| Compound | Symmetry | System | Method | Remark | Result |
|---|---|---|---|---|---|
| calcium ruthenium copper silicide CaRuCuSi2 | - | thin film exposing the (100) face, about 8 Å thick | LDA | - | density of states within about 0.2 eV of the Fermi level 0.632 states/eV per atom |
| intermetallic Pt4Pd4Bi | I4/mmm | - | rev-vdW-DF2 | - | density of states within about 0.2 eV of the Fermi level 1.046 states/eV per atom |
| intermetallic Co2PtPd | Pmmm | - | rSCAN | - | density of states within about 0.2 eV of the Fermi level 0.813 states/eV per atom; mean Fermi velocity 3.776 10⁵ m/s; spin polarisation near the Fermi level -66.44 %; largest spin moment on one atom 2.193 μB |
| palladium silicide PdSi2 | Fm-3m | - | LDA | - | density of states within about 0.2 eV of the Fermi level 0.307 states/eV per atom; mean Fermi velocity 8.009 10⁵ m/s |
| intermetallic Cu2Zn3 | P-3m1 | - | r2SCAN | - | density of states within about 0.2 eV of the Fermi level 0.338 states/eV per atom; Drude plasma energy (mean over directions) 8.504 eV; Drude plasma energy (in the basal plane) 8.639 eV; Drude plasma energy (along c) 8.227 eV; resistivity times mean free path, ρλ (mean over directions) 7.572 10⁻¹⁶ Ω m²; resistivity times mean free path, ρλ (in the basal plane) 7.556 10⁻¹⁶ Ω m² |
| magnesium silicide Mg2Si | P4/nmm | (1 0 0) face, 8.3 Å film | r²SCAN+rVV10 | - | density of states within about 0.2 eV of the Fermi level 0.156 states/eV per atom |
| intermetallic Ag2InGa4 | C2/m | - | r2SCAN | - | density of states within about 0.2 eV of the Fermi level 0.307 states/eV per atom |
| intermetallic MoRh2Zn | Pmmm | - | HSE06 | - | density of states within about 0.2 eV of the Fermi level 0.460 states/eV per atom; mean Fermi velocity 6.656 10⁵ m/s; shear modulus (Hill average) 107.6 GPa; Young's modulus (Hill average) 280.1 GPa; Poisson's ratio (Hill average) 0.302; longitudinal speed of sound in a polycrystal 5.896 km/s |
| intermetallic Pd2ZnIn | Fm-3m | (1 1 0) face, 4.4 Å film | r²SCAN+D3(BJ) | - | density of states within about 0.2 eV of the Fermi level 0.421 states/eV per atom |
| calcium lanthanum carbide Ca2LaC2 | R-3m | on the lattice of Ca2LaN2 | r²SCAN+D3(BJ) | - | density of states within about 0.2 eV of the Fermi level 1.460 states/eV per atom |
| Ga3As2Se | P-3m1 | - | PBEsol | - | density of states within about 0.2 eV of the Fermi level 0.363 states/eV per atom |
| intermetallic YCuZn4 | R3m | - | HSE06 | - | density of states within about 0.2 eV of the Fermi level 0.469 states/eV per atom |
| cadmium yttrium silicide Cd2YSi2 | I4/mmm | - | MS1 | - | density of states within about 0.2 eV of the Fermi level 0.265 states/eV per atom |
| intermetallic Au4Ag2Cd3 | C2/m | -0.8% biaxial strain in the (010) plane | HSE06 | - | density of states within about 0.2 eV of the Fermi level 0.243 states/eV per atom; energy relative to the unstrained cell 1.104 meV/atom; mean in-plane stress, positive in tension -1.381 GPa |
| MnAgZn | P4/nmm | - | HSE06 | - | density of states within about 0.2 eV of the Fermi level 0.337 states/eV per atom |
| Ti2TaCu6 | P6/mmm | - | LDA+SOC | - | density of states within about 0.2 eV of the Fermi level 0.527 states/eV per atom |
| silver indium selenide AgInSe2 | R-3m | - | PBEsol | - | density of states within about 0.2 eV of the Fermi level 0.374 states/eV per atom; mean Fermi velocity 4.676 10⁵ m/s; shear modulus (Hill average) 18.96 GPa; Young's modulus (Hill average) 52.42 GPa; elastic constant C11 112.7 GPa; elastic constant C12 55.63 GPa |
| intermetallic Ca2AuGa3 | Cm | - | PBEsol | - | density of states within about 0.2 eV of the Fermi level 0.422 states/eV per atom; shear modulus (Hill average) 37.21 GPa; Young's modulus (Hill average) 93.46 GPa; Poisson's ratio (Hill average) 0.256; longitudinal speed of sound in a polycrystal 4.168 km/s; transverse speed of sound in a polycrystal 2.388 km/s |
| vanadium boride VB | Pnma | - | HSE06 | - | density of states within about 0.2 eV of the Fermi level 0.183 states/eV per atom |
| intermetallic La2AgIn3 | P3m1 | at 4.5 GPa | PBEsol | - | density of states within about 0.2 eV of the Fermi level 0.423 states/eV per atom |
| intermetallic Mg5Hf3 | I4/mmm | - | PBEsol | - | density of states within about 0.2 eV of the Fermi level 0.944 states/eV per atom |
| intermetallic WIr3 | Pm-3m | - | LDA | - | density of states within about 0.2 eV of the Fermi level 0.676 states/eV per atom; mean Fermi velocity 4.795 10⁵ m/s |
| LaEuPo2 | P4/mmm | - | HSE06 | - | density of states within about 0.2 eV of the Fermi level 0.335 states/eV per atom; spin polarisation near the Fermi level 2.90 %; shear modulus (Hill average) 22.41 GPa; Young's modulus (Hill average) 57.11 GPa; elastic constant C11 70.84 GPa; elastic constant C12 46.81 GPa |
| Y6In2C | Fm-3m | (111) surface, 16.8 Å film | HISS | - | density of states within about 0.2 eV of the Fermi level 0.586 states/eV per atom |
| scandium lithium indium silicide Sc3LiIn3Si2 | P-62m | on the lattice of Sc3CuIn3Si2 | PBEsol | - | density of states within about 0.2 eV of the Fermi level 0.466 states/eV per atom |
| intermetallic Ti2Pt3Ni3 | Pmmm | +1% uniaxial strain along [010] | r2SCAN | doubtful: the average over energy may be far from the value at the Fermi level itself, and can even change the other way | density of states within about 0.2 eV of the Fermi level 0.296 states/eV per atom |
| MoAlGe | P3212 | - | r²SCAN+rVV10 | - | density of states within about 0.2 eV of the Fermi level 0.567 states/eV per atom |
| intermetallic Pt5Au | P4/mmm | - | HSE06 | - | density of states within about 0.2 eV of the Fermi level 0.657 states/eV per atom |
| Ag2Se3 | Immm | on the lattice of Ag2Te3 | HSE06 | - | density of states within about 0.2 eV of the Fermi level 0.309 states/eV per atom |
| HfZr2S3Te3 | Cm | - | r²SCAN+rVV10+SOC | - | density of states within about 0.2 eV of the Fermi level 0.162 states/eV per atom |
| Pt2Al3 | P-3m1 | -2% uniaxial strain along [11-20] | PBEsol | - | density of states within about 0.2 eV of the Fermi level 0.172 states/eV per atom; energy relative to the unstrained cell 4.175 meV/atom; uniaxial stress, positive in tension -3.894 GPa |
| ZrTaW2Ge2 | P4mm | on the lattice of ZrTaV2Ge2 | LAK | - | density of states within about 0.2 eV of the Fermi level 0.468 states/eV per atom |